DFT results

[r2SCAN+rVV10] PdF2 in P2_1/c: theoretical E_g^dir = 1.07 eV
[hybrid DFT (HSE06)] Ca2Pb2Mg2WTeO12 in P1: theoretical E_g^dir = 4.06 eV